DFT results

boron subphosphide [#166], for T = 600 K by DFT (r2SCAN) -> lattice thermal conductivity 69 W/(m K), isotopically pure lattice thermal conductivity 73 W/(m K), lattice thermal conductivity in 100 nm grains 31 W/(m K), lattice thermal diffusivity 18 mm²/s, isochoric heat capacity 3.75 MJ/(m³ K), heat capacity weighted anharmonic linewidth percent of frequency 0.42
SrPdSi2 [Cmcm] by SevenNet-0 (machine-learned potential) (remark: without LO-TO splitting) -> top optical phonon 318 cm-1
brownmillerite-type Sr2In2O5, Cl_O, Wyckoff position 8c at (0.14, 0.08, 0.44) by r2SCAN with HSE06 band edges (remark: further charges may be stable) -> transition level above valence band (+1/-1) 2.20 eV, transition level below conduction band (+1/-1) 0.10 eV
Sc2TiZn6 [P6/mmm], (10-10) surface, 19.2 Å film by DFT (r2SCAN) -> density of states within about 0.2 eV of the Fermi level 0.585 states/eV per atom, spin polarisation near the Fermi level 2.04 %, largest spin moment on one atom 0.985 μB
intermetallic TaNiIrAl [#119] by DFT (r2SCAN) -> states at Fermi level with spin-orbit coupling 0.08 per eV per atom, cohesive energy with spin-orbit coupling 6.17 eV/atom
Cu2 Ge1 Hg1 S2 Se2 [#5], Li_Hg by hybrid DFT (HSE06) -> transition level above valence band (0/-1) 0.02 eV, transition level below conduction band (0/-1) 0.74 eV
Hf3ZrS8 [R-3m], Nb on Hf's site by hybrid DFT (HSE06) -> transition level above valence band (+1/0) 1.04 eV, transition level below conduction band (+1/0) 0.67 eV, transition level above valence band (0/-1) 1.55 eV, transition level below conduction band (0/-1) 0.15 eV
strontium iridium germanide (Sr3Ir4Ge4) [#71] by DFT (r2SCAN) -> electrons per atom (filled shells, Ir 5d) 8.3, band centre from the Fermi level (filled shells, Ir 5d) -2.58 eV, electrons per atom (filled shells, Ge 4s) 1.5, band centre from the Fermi level (filled shells, Ge 4s) -9.12 eV, electrons per atom (filled shells, Ge 4p) 3.0, band centre from the Fermi level (filled shells, Ge 4p) -3.43 eV